DFT (r2SCAN) predicts that V4Cr2Ga in R-3m has an ε′(633 nm) of 11 and an imaginary permittivity ε″ at 633 nm of 26.
DFT (r2SCAN) gives Au₂Pd₃Ta in Cmmm an ε′(633 nm) of 6.2 and an imaginary permittivity ε″ at 633 nm of 29.
DFT (r2SCAN) predicts that NiSnTe in Pca21 has an ε′(633 nm) of 4.6 and an imaginary permittivity ε″ at 633 nm of 34.
DFT (r2SCAN) predicts that SnZn₈Au₂ in C2/m has an ε′(633 nm) of -36 and an imaginary permittivity ε″ at 633 nm of 16.
DFT (r2SCAN) predicts that Au4In2SnBi in Fmmm has an ε′(633 nm) of -25 and an imaginary permittivity ε″ at 633 nm of 26.
DFT (r2SCAN) predicts that CuPdYSi₂ in I-4m2 has an ε′(633 nm) of -2.0 and an imaginary permittivity ε″ at 633 nm of 13.
DFT (r2SCAN) gives BiNi₂As in Pbcm an ε′(633 nm) of -9.7 and an imaginary permittivity ε″ at 633 nm of 16.
DFT (r2SCAN) predicts that AlGaPt₄Sc₂ in P4/mmm has an ε′(633 nm) of -9.0 and an imaginary permittivity ε″ at 633 nm of 5.5.
DFT (r2SCAN) predicts that ZnPt₂ScSr in I-4m2 has an ε′(633 nm) of -0.66 and an imaginary permittivity ε″ at 633 nm of 11.
DFT (r2SCAN) gives PdAlO2 in R-3m an ε′(633 nm) of 1.3 and an imaginary permittivity ε″ at 633 nm of 3.3.
r2SCAN+rVV10 gives Bi₄La₅Sb in I4/m an ε′(633 nm) of 9.9 and an imaginary permittivity ε″ at 633 nm of 9.5.
r2SCAN+rVV10 gives Y₂Sb in I4/mmm an ε′(633 nm) of 4.5 and an imaginary permittivity ε″ at 633 nm of 9.2.
DFT (r2SCAN) gives CuPd₄LaSb₂ in R-3m an ε′(633 nm) of -3.1 and an imaginary permittivity ε″ at 633 nm of 13.
DFT (r2SCAN) predicts that Zn₄La₅Ge in P4/mmm has an ε′(633 nm) of -3.4 and an imaginary permittivity ε″ at 633 nm of 22.
DFT (r2SCAN) predicts that VWRh6 in P4/mmm has an ε′(633 nm) of 2.7 and an imaginary permittivity ε″ at 633 nm of 59.
r2SCAN+rVV10 predicts that BaZnAs2 in I4/mmm has an ε′(633 nm) of 5.2 and an imaginary permittivity ε″ at 633 nm of 2.3.